crystal  symmetry  functional  mean atomic volume [Å^3/atom]
BaSn3S6  P21/m  r2SCAN+rVV10  24